Simulation summary

[r2SCAN+rVV10] Y3GeTe2 (Immm, #71): ε″ (interband, 0.5 eV) = 2.2, ε″ (interband, 0.75 eV) = 0.67, ε″ (interband, 1 eV) = 0.44, ε″ (interband, 1.25 eV) = 2.2, ε″ (interband, 1.5 eV) = 4.8, ε″ (interband, 2 eV) = 9.0
[r2SCAN] Ti8CN4 (P-4m2): ε″ (interband, 0.5 eV) = 59, ε″ (interband, 0.75 eV) = 43, ε″ (interband, 1 eV) = 38, ε″ (interband, 1.25 eV) = 34, ε″ (interband, 1.5 eV) = 26, ε″ (interband, 2 eV) = 18
[r2SCAN] Mg4Pd5Au (P4/mmm, #123): ε″ (interband, 0.5 eV) = 60, ε″ (interband, 0.75 eV) = 28, ε″ (interband, 1 eV) = 18, ε″ (interband, 1.25 eV) = 14, ε″ (interband, 1.5 eV) = 14, ε″ (interband, 2 eV) = 12
[r2SCAN] Ti3Ta2NbC6 (C2/m, #12): ε″ (interband, 0.5 eV) = 21, ε″ (interband, 0.75 eV) = 9.5, ε″ (interband, 1 eV) = 7.2, ε″ (interband, 1.25 eV) = 7.0, ε″ (interband, 1.5 eV) = 7.5, ε″ (interband, 2 eV) = 7.1
[r2SCAN] Ca3Rh4Ge4 (Immm, #71): ε″ (interband, 0.5 eV) = 49, ε″ (interband, 0.75 eV) = 42, ε″ (interband, 1 eV) = 30, ε″ (interband, 1.25 eV) = 22, ε″ (interband, 1.5 eV) = 21, ε″ (interband, 2 eV) = 17
[r2SCAN] ScMgIn (P63/mmc): ε″ (interband, 0.5 eV) = 40, ε″ (interband, 0.75 eV) = 42, ε″ (interband, 1 eV) = 33, ε″ (interband, 1.25 eV) = 24, ε″ (interband, 1.5 eV) = 24, ε″ (interband, 2 eV) = 12
[r2SCAN] Cu5AlSi (Cmcm): ε″ (interband, 3 eV) = 14, ε″ (interband, 5 eV) = 5.9
[r2SCAN] Mg2Ir3Sn (P-3m1): ε″ (interband, 3 eV) = 11, ε″ (interband, 5 eV) = 6.8